BaMgSn (space group Pnma, No. 62) was studied in r2SCAN, where its energy above hull equals 27 meV/atom, its cohesive energy equals 3.01 eV/atom, its density equals 4.77 g/cm³ and its formation energy with spin-orbit coupling equals -0.674 eV/atom.

vacancy-ordered double perovskite rubidium hexaiodoplatinate(IV) was studied in r2SCAN+rVV10, where its energy above hull equals 0.0 meV/atom, its cohesive energy equals 2.74 eV/atom, its density equals 5.36 g/cm³ and its formation energy with spin-orbit coupling equals -0.893 eV/atom.

Within r2SCAN, NaSr2AlP3 (space group C2/m) is found to have an energy above hull of 0.0 meV/atom, a cohesive energy of 3.70 eV/atom and a density of 3.14 g/cm³.

TRHSe (space group C2/m, No. 12) was studied in r2SCAN, where its energy above hull equals 0.0 meV/atom, its cohesive energy equals 3.69 eV/atom and its density equals 3.77 g/cm³.

BaCa2V2O8 (space group R-3m, No. 166) was studied in r2SCAN, where its energy above hull equals 39 meV/atom, its cohesive energy equals 6.02 eV/atom and its density equals 4.22 g/cm³.

K2NpPuSe4 (space group P2/m, No. 10) was studied in r2SCAN+rVV10, where its energy above hull equals 0.0 meV/atom, its cohesive energy equals 4.49 eV/atom, its density equals 6.03 g/cm³ and its formation energy with spin-orbit coupling equals -1.792 eV/atom.

Within r2SCAN+U+rVV10, BaCu2MnCl8 (space group C2/m, No. 12) is found to have an energy above hull of 94 meV/atom and a density of 3.28 g/cm³.

PaV3O6 (space group R3, No. 146) was studied in r2SCAN+U, where its energy above hull equals 39 meV/atom, its density equals 6.80 g/cm³ and its formation energy with spin-orbit coupling equals -2.858 eV/atom.